Computed values

Within r2SCAN+rVV10+SOC, hexagonal YScCSe (P6₃mc, #186) is found to have a unit cell volume of 145.4 Å³, a number of formula units Z of 2 and a volume per atom of 18.18 Å³.